Simulation summary

Crystal; Space group; Method; Result
InAuSb2; P3m1; r²SCAN; "volume of the conventional unit cell 126.9 Å³; number of formula units Z 1; volume per atom 31.72 Å³"
Ca2FeNbO6; P1; r²SCAN; "volume of the conventional unit cell (40 atoms) 468.4 Å³; volume per atom 11.71 Å³"
NaCuInCl6; C2; r2SCAN+rVV10; volume of the conventional unit cell (18 atoms) 423.2 Å³
BaMnSO; P21/m; r²SCAN; "volume of the conventional unit cell (8 atoms) 161.4 Å³; volume per atom 20.18 Å³"